derived from Eliashberg theory (on r2SCAN's linear response, with PBEsol's spin-orbit correction) predicts that cubic ordered Hf₀.₅Zr₀.₅Mo₂ in F4̄3m, cubic has a pair-breaking current density in the absence of defects of 0.00 MA/cm².